Computed values

- Ti2PtNiSi2 [R3m]: r2SCAN unit cell dimension a 4.038 angstrom, cell length c 19.82 angstrom
- cubic Laves phase Pt<sub>2</sub>Ca, (100)-oriented surface, a half-occupied layer of Ca termination above 2 Pt: r2SCAN isotropic surface stress f (tensile positive) 1.5 N/m
- Fr2KEuF6 [Fm-3m]: r2SCAN shifted to the HSE06 gap long-wavelength refractive index 1.45, electronic part of the relative permittivity (ε<sub>el</sub>) 2.11, real part of the complex refractive index at 589 nm 1.46, constringence 120, direct absorption edge (α = 1 μm⁻¹) 7.35 eV, calculated excess of the optical onset over the energy gap 2.07 eV
- silver indium aluminum telluride (Ag<sub>2</sub>InAlTe<sub>4</sub>) [I-4], temperature: 300: r2SCAN phonon thermal conductivity along the c axis at 300 K from r2SCAN Boltzmann transport calculations 1.56 W/m·K
- Pm-3n Nb3Sn(100) on Pca21 Bi2MoO6(100): r2SCAN+rVV10 shortest nearest-neighbour distance across the interface 1.94 angstrom, interface dipole barrier -1.09 eV
- monoclinic K2NaSc3Se6 [Cm, No. 8]: r2SCAN ⟨ε<sub>∞</sub>⟩ 5.899, n<sub>∞</sub> (orientational average) 2.429
- LaMg<sub>2</sub>PtIn intermetallic [I4mm]: r2SCAN reflectance dip wavelength 420 nm, reflectivity at the dip 44 %
- iridium copper boride (IrCuB) [Fdd2]: r2SCAN average interband contribution to Im(ε) in the 800–2500 nm range 36
- Zn2SnSe4 [I-4]: N12 (remark: doubtful) ⟨ε<sub>∞</sub>⟩ 7.948, n<sub>∞</sub> (orientational average) 2.819
- hafnium palladium antimonide (HfPd<sub>6</sub>Sb) [P4/mmm]: r2SCAN E<sub>form</sub> -0.61 eV atom⁻¹
- MgV2O2F8 [C2/m]: r2SCAN+rVV10 highest phonon frequency ω<sub>max</sub> 1144 cm^-1, maximum ω<sub>LO</sub>(Γ) 1144 cm^-1, mean vibrational frequency 355 cm^-1, Debye temperature from the mean phonon frequency 681 K, largest phonon band gap 364 cm^-1, zero-point energy (ZPE) 66.0 meV/atom
- calcium gold germanide (CaAu<sub>3</sub>Ge) [I4mm]: r2SCAN minimum gold–germanium bond distance d<sub>min</sub> 2.43 angstrom, minimum calcium–gold bond distance d<sub>min</sub> 3.32 angstrom